Simulation summary

crystal & symmetry & theory & result \\
\hline
La8Si5Sb & I-4 & r2SCAN & La 5d partial density of states at the Fermi level per eV per La atom 1.03; La 4f partial density of states at the Fermi level per eV per La atom 0.071; Si 3p partial density of states at the Fermi level per eV per Si atom 0.11; Sb 5s partial density of states at the Fermi level per eV per Sb atom 0.007; Sb 5p partial density of states at the Fermi level per eV per Sb atom 0.072 \\
Cu$_{6}$Zn$_{5}$Ga & Cmmm, orthorhombic & r2SCAN & Cu 3d partial density of states at the Fermi level per eV per Cu atom 0.064; Zn 3d partial density of states at the Fermi level per eV per Zn atom 0.006; Ga 4s partial density of states at the Fermi level per eV per Ga atom 0.063; Ga 4p partial density of states at the Fermi level per eV per Ga atom 0.34 \\
Hf$_{6}$Ru$_{5}$Ir & Immm, orthorhombic & r2SCAN & Hf 5d partial density of states at the Fermi level per eV per Hf atom 0.27; Ru 4d partial density of states at the Fermi level per eV per Ru atom 0.37; Ir 5d partial density of states at the Fermi level per eV per Ir atom 0.46 \\
In3Ga2Sn3 & Immm & r2SCAN & In 5s partial density of states at the Fermi level per eV per In atom 0.15; In 5p partial density of states at the Fermi level per eV per In atom 0.26; Ga 4s partial density of states at the Fermi level per eV per Ga atom 0.11; Ga 4p partial density of states at the Fermi level per eV per Ga atom 0.31; Sn 5s partial density of states at the Fermi level per eV per Sn atom 0.086; Sn 5p partial density of states at the Fermi level per eV per Sn atom 0.45 \\
Na15Sn4 & I-43d & r2SCAN & Sn 5s partial density of states at the Fermi level per eV per Sn atom 0.004; Sn 5p partial density of states at the Fermi level per eV per Sn atom 2.47 \\
Ca4Al5Si6 & Cmc21 & r2SCAN & Ca 3d partial density of states at the Fermi level per eV per Ca atom 0.17; Al 3p partial density of states at the Fermi level per eV per Al atom 0.13; Si 3p partial density of states at the Fermi level per eV per Si atom 0.12 \\
V$_{2}$CSe$_{2}$ & R$\bar{3}$m, rhombohedral & r²SCAN+rVV10 & V 3d partial density of states at the Fermi level per eV per V atom 0.39; C 2p partial density of states at the Fermi level per eV per C atom 0.043; Se 4p partial density of states at the Fermi level per eV per Se atom 0.11 \\
Sc$_{3}$IrZn & Cmcm, orthorhombic & r2SCAN & Sc 3d partial density of states at the Fermi level per eV per Sc atom 0.47; Ir 5d partial density of states at the Fermi level per eV per Ir atom 0.31; Zn 3d partial density of states at the Fermi level per eV per Zn atom 0.009 \\
Ba$_{2}$Mg$_{4}$AuGe$_{3}$ & P$\bar{4}$m2, tetragonal & r2SCAN & Ba 5d partial density of states at the Fermi level per eV per Ba atom 0.19; Au 5d partial density of states at the Fermi level per eV per Au atom 0.050; Ge 4s partial density of states at the Fermi level per eV per Ge atom 0.013; Ge 4p partial density of states at the Fermi level per eV per Ge atom 0.49 \\
Ag$_{5}$Sn$_{2}$Se$_{7}$ & C2, monoclinic & r²SCAN+rVV10 & Ag 4d partial density of states at the Fermi level per eV per Ag atom 0.31; Sn 5s partial density of states at the Fermi level per eV per Sn atom 0.008; Sn 5p partial density of states at the Fermi level per eV per Sn atom 0.036; Se 4p partial density of states at the Fermi level per eV per Se atom 0.60 \\
Nb12RuAu3 & Pmmm & r2SCAN & Nb 4d partial density of states at the Fermi level per eV per Nb atom 1.28; Ru 4d partial density of states at the Fermi level per eV per Ru atom 0.42; Au 5d partial density of states at the Fermi level per eV per Au atom 0.30 \\
Ag$_{7}$In$_{4}$Ga & C2/m, monoclinic & r2SCAN & Ag 4d partial density of states at the Fermi level per eV per Ag atom 0.040; In 5s partial density of states at the Fermi level per eV per In atom 0.099; In 5p partial density of states at the Fermi level per eV per In atom 0.32; Ga 4s partial density of states at the Fermi level per eV per Ga atom 0.10; Ga 4p partial density of states at the Fermi level per eV per Ga atom 0.32 \\
Ca$_{5}$Pt$_{3}$ & I4/mcm, tetragonal & r2SCAN & Ca 3d partial density of states at the Fermi level per eV per Ca atom 0.28; Pt 5d partial density of states at the Fermi level per eV per Pt atom 0.10 \\
Cu$_{5}$Au$_{7}$ & C2/m, monoclinic & r2SCAN & Cu 3d partial density of states at the Fermi level per eV per Cu atom 0.095; Au 5d partial density of states at the Fermi level per eV per Au atom 0.079 \\
MgTaPt$_{2}$ & Pmm2, orthorhombic & r2SCAN & Ta 5d partial density of states at the Fermi level per eV per Ta atom 1.07; Pt 5d partial density of states at the Fermi level per eV per Pt atom 0.25 \\
Ca$_{2}$Pd$_{5}$InAl$_{2}$ & P4/mbm, tetragonal & r2SCAN & Ca 3d partial density of states at the Fermi level per eV per Ca atom 0.24; Pd 4d partial density of states at the Fermi level per eV per Pd atom 0.16; In 5s partial density of states at the Fermi level per eV per In atom 0.072; In 5p partial density of states at the Fermi level per eV per In atom 0.31; Al 3p partial density of states at the Fermi level per eV per Al atom 0.42 \\
Hf2TiN3 & Immm & r2SCAN & Hf 5d partial density of states at the Fermi level per eV per Hf atom 0.25; Ti 3d partial density of states at the Fermi level per eV per Ti atom 0.86; N 2p partial density of states at the Fermi level per eV per N atom 0.078 \\
K$_{3}$Tl$_{2}$O$_{4}$ & C2/c, monoclinic & r2SCAN & Tl 6s partial density of states at the Fermi level per eV per Tl atom 0.22; Tl 6p partial density of states at the Fermi level per eV per Tl atom 0.052; O 2p partial density of states at the Fermi level per eV per O atom 0.21 \\
Ca5PuS6 & C2/m & r2SCAN & Ca 3d partial density of states at the Fermi level per eV per Ca atom 0.20; Pu 6d partial density of states at the Fermi level per eV per Pu atom 0.31; Pu 5f partial density of states at the Fermi level per eV per Pu atom 3.11; S 3p partial density of states at the Fermi level per eV per S atom 0.023 \\
Mg$_{5}$Rh$_{2}$Pd & Pbam, orthorhombic & r2SCAN & Rh 4d partial density of states at the Fermi level per eV per Rh atom 0.69; Pd 4d partial density of states at the Fermi level per eV per Pd atom 0.16 \\
ThSn$_{2}$ & Cmcm, orthorhombic & r2SCAN & Th 6d partial density of states at the Fermi level per eV per Th atom 0.36; Th 5f partial density of states at the Fermi level per eV per Th atom 0.23; Sn 5s partial density of states at the Fermi level per eV per Sn atom 0.029; Sn 5p partial density of states at the Fermi level per eV per Sn atom 0.19 \\
LiAuSn & P6$_{3}$/mmc, hexagonal & r2SCAN & Au 5d partial density of states at the Fermi level per eV per Au atom 0.074; Sn 5s partial density of states at the Fermi level per eV per Sn atom 0.042; Sn 5p partial density of states at the Fermi level per eV per Sn atom 0.50 \\
Zn$_{8}$Al & I4/mmm, tetragonal & r2SCAN & Zn 3d partial density of states at the Fermi level per eV per Zn atom 0.006; Al 3p partial density of states at the Fermi level per eV per Al atom 0.28 \\
HgIr(PO$_{4}$)$_{2}$ & C2/m, monoclinic & r2SCAN & Hg 5d partial density of states at the Fermi level per eV per Hg atom 0.006; Ir 5d partial density of states at the Fermi level per eV per Ir atom 1.40; P 3p partial density of states at the Fermi level per eV per P atom 0.013; O 2p partial density of states at the Fermi level per eV per O atom 0.11 \\
eta-Zr$_{3}$Zn$_{3}$O & - & r2SCAN & Zr 4d partial density of states at the Fermi level per eV per Zr atom 1.11; Zn 3d partial density of states at the Fermi level per eV per Zn atom 0.018; O 2p partial density of states at the Fermi level per eV per O atom 0.071 \\
La$_{12}$Ni$_{6}$O$_{25}$ & C222, orthorhombic & r²SCAN+U & La 5d partial density of states at the Fermi level per eV per La atom 0.003; La 4f partial density of states at the Fermi level per eV per La atom 0.002; Ni 3d partial density of states at the Fermi level per eV per Ni atom 0.13; O 2p partial density of states at the Fermi level per eV per O atom 0.063 \\
Li$_{6}$CdPb & R$\bar{3}$m, rhombohedral & r2SCAN & Cd 4d partial density of states at the Fermi level per eV per Cd atom 0.003; Pb 6s partial density of states at the Fermi level per eV per Pb atom 0.059; Pb 6p partial density of states at the Fermi level per eV per Pb atom 0.73 \\
Sr$_{3}$Cu$_{4}$ & Cmcm, orthorhombic & r2SCAN & Sr 4d partial density of states at the Fermi level per eV per Sr atom 0.64; Cu 3d partial density of states at the Fermi level per eV per Cu atom 0.079 \\
Co$_{3}$CuAl$_{4}$ & P4/mmm, tetragonal & r2SCAN & Co 3d partial density of states at the Fermi level per eV per Co atom 0.34; Cu 3d partial density of states at the Fermi level per eV per Cu atom 0.057; Al 3p partial density of states at the Fermi level per eV per Al atom 0.12 \\
Ca$_{3}$NiAl$_{3}$Si$_{2}$ & P$\bar{6}$2m, hexagonal & r2SCAN & Ca 3d partial density of states at the Fermi level per eV per Ca atom 0.27; Ni 3d partial density of states at the Fermi level per eV per Ni atom 0.24; Al 3p partial density of states at the Fermi level per eV per Al atom 0.32; Si 3p partial density of states at the Fermi level per eV per Si atom 0.36 \\
Y$_{2}$Fe$_{17}$C$_{3}$ & R$\bar{3}$m, rhombohedral & r2SCAN & Y 4d partial density of states at the Fermi level per eV per Y atom 0.49; Fe 3d partial density of states at the Fermi level per eV per Fe atom 0.40; C 2p partial density of states at the Fermi level per eV per C atom 0.63 \\
PdRuTe4 & P21/c & r2SCAN & Pd 4d partial density of states at the Fermi level per eV per Pd atom 0.83; Ru 4d partial density of states at the Fermi level per eV per Ru atom 0.98; Te 5s partial density of states at the Fermi level per eV per Te atom 0.068; Te 5p partial density of states at the Fermi level per eV per Te atom 0.53 \\